DFT results

According to r²SCAN, orthorhombic LaPd2Si (space group Cmcm) has a ħω_p (intraband, unscreened) of 4.37 eV, a minimum principal-axis bare plasma energy ħω_p,min of 4.18 eV, a first (lowest) plasmon energy of 10.96 eV, a plasmonic FOM (−Re ε/Im ε) at 633 nm of 0.28, a solar absorptivity of the opaque material of 44 % and a luminous transmittance T_lum for a 10 nm thin film of 38 %.
At the r2SCAN+SOC level, tetragonal Fe4CoRhSi2 (space group P-4m2) shows a cobalt orbital moment m_orb for S ∥ c of 0.035 Bohr magnetons.
At the r²SCAN level, tetragonal TaRu2 (space group I4/mmm) shows an average volume per atom of 15 Å³ per atom.
At the r2SCAN+rVV10 and r2SCAN level, BaCaMgSb2 (space group Cmc21) shows a position of the strongest Raman peak of 86 cm-1, an area % of the strongest Raman peak of 16, a Raman scattering efficiency S of the strongest mode of 940 ×10⁻⁹ per cm per sr, a Raman efficiency summed over all modes of 5800 ×10⁻⁹ per cm per sr and an isotropic average of the electronic dielectric tensor of 9.14.
According to r2SCAN+U, purpurite (manganic phosphate) has a gravimetric heat capacity at constant volume (298 K) of 0.646 kJ/(kg K).
According to HSE12s, tetragonal MgPtPd2 (space group P4/mmm) ((001) biaxial strain, ε_∥ = +2%, ε_⊥ = 0) has a near-Fermi-level density of states (DOS, window half-width ≈ 0.2 eV) of 0.559 states/eV per atom, an average Fermi velocity of 5.605 10⁵ m/s, an energy difference ΔE with respect to the unstrained lattice of 11.26 meV atom⁻¹ and a mean biaxial stress (tension positive) of 5.625 GPa.
At the r2SCAN+SOC level, tetragonal IrPdPt6 (space group P4/mmm) shows a magnetization due to electron spin of 0.24 T.
At the r²SCAN level, cubic HfNi4Ru (space group F-43m) shows a C11 of 334 GPa, a C12 of 151 GPa and a C44 of 114 GPa.
According to HSE06, on the structure from r2SCAN+U, of the electrons alone, at long wavelengths, Sr2NiWO6 (space group I4/m) has a Δn of 0.005 and an optical index n of 2.085.
At the GGA-PBEsol level, ZrTaFe2 (space group P4/mmm) shows a heat of formation of -0.2 eV/atom.
At the r²SCAN level, tetragonal MgPt6Sb (space group P4/mmm) shows a shortest Pt–Pt bond length of 2.76 Å, a shortest Mg–Pt distance of 2.79 Å and a shortest Pt–Sb distance of 2.81 Å.
At the MS2 level, monoclinic caesium carbonate (Cs2CO3) (space group P21/c) shows a cell parameter a of 6.161 Å, a unit-cell parameter b of 10.307 Å, a lattice parameter c of 8.178 Å and a unit-cell angle β of 96.15 deg.
At the r²SCAN level, the (010) face of orthorhombic distrontium cerate (Sr2CeO4) (space group Pbam) shows a specific surface energy of 1.0 J m⁻².
At the r2SCAN+rVV10 with HSE06 band edges level, Mg vacancy in chalcopyrite MgSnAs2 (space group I-42d) (remark: further charges may be stable) shows a (2+/+) CTL above the VBM of 0.31 eV, a (2+/+) CTL below the CBM of 0.99 eV, a (+/0) CTL above the VBM of 0.45 eV, a (+/0) CTL below the CBM of 0.85 eV, a (0/2-) CTL above the VBM of 0.51 eV and a (0/2-) CTL below the CBM of 0.79 eV.
At the r²SCAN level, Gd3AlO6 (space group Cmc21) (at 600 K) shows a single-grain lattice thermal conductivity κ_l (a axis, 100 nm grain) of 1.9 W m⁻¹ K⁻¹, a lattice contribution to the thermal conductivity along b within one grain of size 100 nm of 1.7 W m⁻¹ K⁻¹ and a lattice contribution to the thermal conductivity along c within one grain of size 100 nm of 2.5 W m⁻¹ K⁻¹.
At the r²SCAN level, the (001) face of orthorhombic LaNi4Si (space group Cmmm) (LaNi2 termination above Ni2Si and, on the other side, Ni2Si termination above LaNi2) shows a surface energy averaged over both terminations of 1.88 J m⁻² and a mean direction-averaged surface stress (tensile positive) of 2.6 N/m.